Calculated properties

r2SCAN's bands fitted to HSE06's (with spin-orbit coupling) gives chalcopyrite SnMgSb2 (temperature: 600, bands: hse06, carriers: electrons, doping: 19) a band gap of the bands used, in HSE06 with spin-orbit coupling of 0.85 eV.
r2SCAN+rVV10 gives IrRb2Cl4F2 (C2/m) a Curie Weiss temperature of 2.5 K.
r2SCAN predicts that Sn4PdNi3Ca2 (P-4m2) has a mean Bader basin volume (Ca) of 14.5 Å³, a mean Bader basin volume (Ni) of 18.0 Å³, a mean Bader basin volume (Pd) of 22.4 Å³ and a mean Bader basin volume (Sn) of 24.3 Å³.
r2SCAN predicts that Cu2HgO4 (I41/a) (at 300 K) has a lattice thermal conductivity within one 100 nm grain (a) of 3.2 W/(m K), a lattice thermal conductivity within one 100 nm grain (b) of 3.2 W/(m K) and a lattice thermal conductivity within one 100 nm grain (c) of 4.5 W/(m K).
r2SCAN+D3(BJ) predicts that HfSe2 (R-3m) has a density of 7.353 g/cm³, a mean distance to the nearest neighbour of 2.662 Å, a lattice constant a of 3.746 Å, a lattice constant c of 56.28 Å and a mean distance from the Hf site to its 6 nearest neighbours of 2.663 Å. Measurements on HfSe2 (P-3m1) find a density of 7.46 g/cm³.
DD-RSH-CAM gives S vacancy in Nb2PS10 (P21212) (site 4c at 0.17 0.11 0.6) (remark: From another starting structure this defect rearranged the whole cell, so a lower form exists, its energies are upper limits, and its levels may be wrong) a transition level above valence band (+1/0) of 0.32 eV, a transition level below conduction band (+1/0) of 2.69 eV, a transition level above valence band (0/-1) of 2.55 eV and a transition level below conduction band (0/-1) of 0.46 eV.
r2SCAN+rVV10 gives BiSe2 (C2/m) a mean phonon frequency (Bi) of 73 cm-1 and a mean phonon frequency (Se) of 127 cm-1.
r2SCAN+rVV10 predicts that ZnAg2GeTe4 (I-42m) has an interband ε2 (3 eV) of 7.7 and an interband ε2 (5 eV) of 9.3.
a dielectric-dependent hybrid + SOC predicts that the interface of β-Al0.75In0.25GaO3 with β-(Al0.25Ga0.75)2O3 grown on β-Al0.75In0.25GaO3(010) (remark: this method failed a lab check: barrier for holes) has a hole barrier from the first layer into the second of -0.048 eV.
r2SCAN+U gives PuPaO4 (R-3m) a formation energy of -3.97 eV/atom.
r2SCAN predicts that TlAu3Cs4 (Pmm2) has a permittivity at 633 nm (ε1) of 4.4 and a permittivity at 633 nm (ε2) of 4.5.
HSE06 predicts that AlY3Mg2 (P-3m1) has an elastic constant C33 of 126.9 GPa, an elastic constant C44 of 31.11 GPa, a Poisson's ratio (Hill average) of 0.219, a longitudinal speed of sound in a polycrystal of 5.215 km/s, a transverse speed of sound in a polycrystal of 3.127 km/s and an elastic Debye temperature of 347.9 K.
r2SCAN+rVV10 predicts that SnCdLi2Br6 (R3) has a mean Bader charge (Li) of 0.91 e, a mean Bader charge (Cd) of 1.10 e, a mean Bader charge (Sn) of 1.21 e and a mean Bader charge (Br) of -0.69 e.
HSEsol predicts that RuW2Ta3 (P4/mmm) has a lowest optical phonon at the zone centre (negative if imaginary) of 80.66 cm⁻¹.
DD-RSH-CAM with spin-orbit coupling gives Sr6ScGaB6O18 (R-3) a calculated band gap of 8.74 eV.
PBEsol predicts that MoCs2Br5I (I4mm) has a formation energy of -1.27 eV/atom.
rev-vdW-DF2 gives SrCa5Zn6 (C2/m) a density of states within about 0.4 eV of the Fermi level of 0.668 states/eV per atom.
r2SCAN+rVV10 gives amorphous Si51Ti25La18Zr6 oxide (remark: a learned potential made the glass) a Cahill-Pohl minimum thermal conductivity at 300 K of 0.97 W/(m K), a Cahill-Pohl minimum thermal conductivity at high temperature of 1.1 W/(m K), a longitudinal speed of sound of 5.32 km/s and a transverse speed of sound of 2.90 km/s.
r2SCAN predicts that ZnSnAsP (R3m) (at 600 K) has a lattice thermal conductivity (a) of 11 W/(m K), a lattice thermal conductivity (b) of 11 W/(m K) and a lattice thermal conductivity (c) of 4.3 W/(m K).
r2SCAN predicts that RhPb4Sb3O13 (R3m) has a mean electron effective mass of 0.32 m_e.
r2SCAN+rVV10 gives C11H11Br2NO5 (P-1) a field gradient Vzz (N) of -11.5 ×10²¹ V/m², a field gradient's asymmetry (N) of 0.48, a quadrupole coupling size (N) of 5.69 MHz and a highest NQR line (N) of 4.95 MHz.
the RPA on the bulk modulus (on r2SCAN's orbitals) predicts that Ga3ZrY (Cmcm) has a bulk modulus by the RPA of 95.2 GPa.
r2SCAN+U predicts that VLi2O3 (C2/c) has a bulk modulus of 114 GPa.
r2SCAN predicts that Be2Na2Si3O9 (Pnma) has an energy above hull of 5 meV/atom, a cohesive energy of 5.95 eV/atom and a density of 2.57 g/cm³.